Compound, Space group, Case, Theory, Remark, Result
CoPd8, I4/mmm, "(100) surface, ending in 3 Pd over CoPd2", r2SCAN, -, electron work function 4.6 eV
tetragonal BaCu₄VO(PO₄)₄, "P42₁2, no. 90", -, r2SCAN+U, -, EFG V_zz (Ba) -8.65 ×10²¹ V/m²; EFG asymmetry parameter η at the Ba site 0.72; magnitude of C_Q(Ba) 49.4 MHz; maximum barium nuclear quadrupole resonance (NQR) frequency 26.7 MHz; EFG V_zz (Cu) -11.3 ×10²¹ V/m²; EFG asymmetry parameter η at the Cu site 0.04
diamond cubic Si, Fd-3m, In on Si's site next to a vacancy of Si, HSE06, -, ε(0/+) − E_v 0.35 eV; E_c − ε(0/+) 0.79 eV; ε(-/0) − E_v 0.60 eV; E_c − ε(-/0) 0.54 eV; ε(2-/-) − E_v 1.11 eV; E_c − ε(2-/-) 0.04 eV
monoclinic ZrO2, P21/c, In on Zr's site, PBE0, -, ε(-/0) − E_v 0.97 eV
tetragonal CaLaSi₄ (calcium lanthanum silicide), "I4̄m2, no. 119", -, r2SCAN, "metallic, and in good metals electrons carry most of the heat", "κ_e (Wiedemann–Franz, 300 K) 26 W/(m·K); K/G 1.57; longitudinal sound velocity v_L 6.00 km/s; shear-wave speed c_s 3.52 km/s; average sound velocity 3.90 km/s; Debye temperature 419 K; minimum lattice contribution to the thermal conductivity 0.94 W/(m·K)"
monoclinic Sc₄Mn₂Fe₂Si₃Ge, "Pm, no. 6", "(010) biaxial strain, ε = -3%", HSE06, -, density of states N(E) averaged over approximately E_F ± 0.4 eV 0.364 states/eV per atom; degree of spin polarisation around E_F -31.83 %; maximum spin magnetic moment on a single atom 3.880 μB
monoclinic YFeGe₂O₇, "C2/m, no. 12", -, r2SCAN+U, -, C11 252 GPa; C12 111 GPa; C13 95.3 GPa; C22 139 GPa; C23 69.7 GPa; C33 197 GPa
orthorhombic CuHg₂AlTe₄ (copper mercury aluminum telluride), "Pmn2₁, no. 31", Si_Al, HSE06, -, ε(0/+) − E_v 1.01 eV; E_c − ε(0/+) 0.00 eV
Zr2MoIr, Fm-3m, -, r2SCAN, -, nearest-neighbour Zr–Ir distance 2.85 angstrom; nearest-neighbour Zr–Mo distance 2.85 angstrom
cubic intermetallic PtCu₂Al, "F4̄3m, no. 216", -, vdW-DF-C09, -, computed bandgap 0.0 eV
Fd-3m HfMo2(110) on Pnma GdGaO3(100), -, -, r2SCAN+rVV10, this method failed a lab check: work of separation, work of separation 3.08 J m⁻²
HoTaO4, C2/c, -, r2SCAN, -, C44 68.1 GPa; C55 101 GPa; C66 70.2 GPa; C15 10.8 GPa; C25 -7.2 GPa; C35 -24.6 GPa
cubic AgHf₂S₄ (silver hafnium sulfide), "Fd3̄m, no. 227", -, r2SCAN, -, EFG asymmetry parameter η at the S site 0.00; magnitude of C_Q(S) 2.85 MHz; maximum sulfur nuclear quadrupole resonance (NQR) frequency 1.42 MHz
monoclinic N₃H, "Cc, no. 9", -, r2SCAN+rVV10, -, nearest-neighbour N–H distance 1.03 angstrom; minimum N–N interatomic distance 1.13 angstrom
tetragonal intermetallic La₅AuGa₄, "P4/mmm, no. 123", -, r2SCAN, -, plasma frequency ω_p 3.06 eV; r.m.s. Fermi speed 3.64 ×10⁵ m/s; ρ_0 × λ 23.5 ×10⁻¹⁶ Ω m²; minimum plasma energy ħω_p 2.33 eV; Drude plasma energy (maximum over directions) 3.37 eV; resistivity scaling figure of merit ρλ for the best axis 20.4 ×10⁻¹⁶ Ω m²
orthorhombic TlHBr, "Immm, no. 71", -, r2SCAN+rVV10, -, m_e*[100] 0.34 mₑ; effective mass of electrons along the crystallographic b axis 0.34 mₑ; electron effective mass along the c axis 3.6 mₑ
orthorhombic WTe₂(001) grown on body-centered cubic V(111), -, -, r2SCAN+rVV10, -, work of separation 2.09 J m⁻²; closest atomic contact across the interface 2.60 angstrom; Φ(WTe₂) − Φ(V) 0.799 eV
monoclinic CuFe₃(PO₄)₄, "Pm, no. 6", -, r2SCAN+U, -, E_above_hull 51 meV atom⁻¹; density 3.61 g/cm^3
non-crystalline SnO₂-Ga₂O₃-HfO₂ (molar ratio 82.6:8.7:8.7), -, -, r2SCAN, a learned potential made the glass, static relative permittivity 15.753
Ca2Fe(PO4)2·4H2O, P-1, -, HSE06, -, highest Fe on-site moment magnitude within atom-centered spheres 3.45 μB
orthorhombic intermetallic SrCa₂Zn₄, "Immm, no. 71", "(0 0 1) surface plane, top layer Ca, then Zn", r2SCAN, -, electron work function 2.7 eV
"cubic GeTe(110) grown on tetragonal BaTiO₃(100), fit 4", -, -, r2SCAN+rVV10, -, work of separation 0.803 J m⁻²; closest atomic contact across the interface 1.89 angstrom; interface dipole Δ 0.193 eV
orthorhombic U₃PuN₄ (uranium plutonium nitride), "Cmmm, no. 65", -, r2SCAN, -, absolute local spin moment on Pu including SOC 4.07 μB; total m_s (with SOC) 3.12 μB per formula unit
CaTiSb(PO4)3, R3c, -, r2SCAN, -, K/G 2.59; longitudinal sound velocity v_L 6.17 km/s; shear-wave speed c_s 3.11 km/s; average sound velocity 3.49 km/s; Debye temperature 435 K; minimum lattice contribution to the thermal conductivity 1.2 W/(m·K)